Within r²SCAN, zinc-blende ZnSe (-2.4% uniaxial strain along [001]) is found to have an energy difference ΔE with respect to the unstrained lattice of 2.128 meV/atom and a uniaxial stress (+ tensile, − compressive) of -1.196 GPa. Within GGA-PBEsol, PdNiSi2 (Pmn21) (-3.6% biaxial strain in the (010) plane, other dimensions held) (remark: doubtful) is found to have an energy difference ΔE with respect to the unstrained lattice of 46.94 meV/atom. SnSiGe2 (C2/m) (+2% biaxial strain in the (001) plane) was studied in PET-OMat-S (machine-learned potential), where its energy difference ΔE with respect to the unstrained lattice equals 6.781 meV/atom and its mean in-plane stress σ∥ (positive = tensile) equals 2.063 GPa. Within GGA-PBEsol, rutile-type SiO2 (-2% uniaxial strain along [110]) is found to have an energy difference ΔE with respect to the unstrained lattice of 5.972 meV/atom and a uniaxial stress (+ tensile, − compressive) of -12.32 GPa. Within PET-MAD-S 1.6 (machine-learned potential), ScInN2 (P3m1) (-3% biaxial strain in the (0001) plane) is found to have an energy difference ΔE with respect to the unstrained lattice of 17.36 meV/atom and a mean in-plane stress σ∥ (positive = tensile) of -6.553 GPa. zinc-blende BeTe (-1% uniaxial strain along [111]) was studied in CHGNet 0.3.0+D3(BJ) (machine-learned potential), where its energy difference ΔE with respect to the unstrained lattice equals 0.730 meV/atom and its uniaxial stress (+ tensile, − compressive) equals -0.958 GPa. 1T-HfSe2 (P-3m1) (+2.25% shear strain between [11-20] and [0001]) was studied in r²SCAN+rVV10, where its energy difference ΔE with respect to the unstrained lattice equals 0.442 meV/atom and its shear stress τ equals 0.261 GPa. Within GGA-PBE, a nanosheet of GaSe (+1% uniaxial strain along a shortest lattice vector) is found to have an energy difference ΔE with respect to the unstrained lattice of 0.523 meV/atom and an in-plane uniaxial stress (+ tensile, − compressive) of 0.639 N/m. zinc-blende GaSb (+2% biaxial strain in the (110) plane) was studied in PET-MAD-S 1.6 (machine-learned potential), where its energy difference ΔE with respect to the unstrained lattice equals 7.308 meV/atom and its mean in-plane stress σ∥ (positive = tensile) equals 1.971 GPa. rhombohedral GeTe (+2.4% biaxial strain in the (0001) plane) was studied in GGA-PBEsol, where its energy difference ΔE with respect to the unstrained lattice equals 9.032 meV/atom and its mean in-plane stress σ∥ (positive = tensile) equals 2.224 GPa. ordered Mg0.75Zn0.25O (I4/mmm) (+3.6% biaxial strain in the (001) plane, other dimensions held) was studied in GGA-PBEsol, where its energy difference ΔE with respect to the unstrained lattice equals 24.38 meV/atom and its mean in-plane stress σ∥ (positive = tensile) equals 11.07 GPa. Within GFN1-xTB (tight binding), Pd (Fm-3m) (+2.25% shear strain between [110] and [001]) is found to have an energy difference ΔE with respect to the unstrained lattice of 0.321 meV/atom and a shear stress τ of 0.452 GPa. TiWO5 (Amm2) (-3.6% biaxial strain in the (001) plane) was studied in GGA-PBEsol (remark: doubtful), where its energy difference ΔE with respect to the unstrained lattice equals 54.95 meV/atom. Within PET-MAD-S 1.6 (machine-learned potential), MgZn2O3 (I-4m2) (+4.5% uniaxial strain along [001], other dimensions held) is found to have an energy difference ΔE with respect to the unstrained lattice of 11.76 meV/atom and a uniaxial stress (+ tensile, − compressive) of 7.003 GPa. Within PET-OMAD-S (machine-learned potential), body-centered tetragonal In (+1.5% biaxial strain in the (001) plane, other dimensions held) (remark: doubtful) is found to have an energy difference ΔE with respect to the unstrained lattice of 2.867 meV/atom and a mean in-plane stress σ∥ (positive = tensile) of 1.143 GPa. Within r²SCAN, cubic Mg2Si (-2.25% biaxial strain in the (001) plane, other dimensions held) is found to have an energy difference ΔE with respect to the unstrained lattice of 10.77 meV/atom and a mean in-plane stress σ∥ (positive = tensile) of -3.804 GPa. Ag (Fm-3m) (+3% shear strain between [001] and [110]) was studied in GGA-PBE (remark: doubtful), where its energy difference ΔE with respect to the unstrained lattice equals 0.738 meV/atom. LaZnPO (P4/nmm) (+1% biaxial strain in the (100) plane) was studied in PET-OMAD-S (machine-learned potential), where its energy difference ΔE with respect to the unstrained lattice equals 1.152 meV/atom and its mean in-plane stress σ∥ (positive = tensile) equals 1.073 GPa. Within GGA-PBEsol, ilmenite NaSbO3 (+1% biaxial strain in the (0001) plane, other dimensions held) is found to have an energy difference ΔE with respect to the unstrained lattice of 2.137 meV/atom and a mean in-plane stress σ∥ (positive = tensile) of 2.904 GPa. TiGeC2 (P63mc) (+0.8% biaxial strain in the (0001) plane) was studied in GGA-PBEsol, where its energy difference ΔE with respect to the unstrained lattice equals 1.909 meV/atom and its mean in-plane stress σ∥ (positive = tensile) equals 2.929 GPa. A nanosheet of ordered GaSe0.25S0.75 (+1.6% uniaxial strain in its plane, at right angles to a shortest lattice vector, other dimensions held) was studied in r²SCAN+D3(BJ), where its energy difference ΔE with respect to the unstrained lattice equals 1.669 meV/atom and its in-plane uniaxial stress (+ tensile, − compressive) equals 1.360 N/m. Within PET-MAD-S 1.6+D3(BJ) (machine-learned potential), Sc2AlN3 (C2/m) (-1.5% uniaxial strain along [100]) is found to have an energy difference ΔE with respect to the unstrained lattice of 3.433 meV/atom and a uniaxial stress (+ tensile, − compressive) of -7.098 GPa. Within GGA-PBE, AlBP2 (P-4m2) (-2.25% biaxial strain in the (110) plane) is found to have an energy difference ΔE with respect to the unstrained lattice of 11.07 meV/atom and a mean in-plane stress σ∥ (positive = tensile) of -5.007 GPa. cubic AlP (+2% uniaxial strain along [111], other dimensions held) was studied in LAK, where its energy difference ΔE with respect to the unstrained lattice equals 4.710 meV/atom and its uniaxial stress (+ tensile, − compressive) equals 3.609 GPa.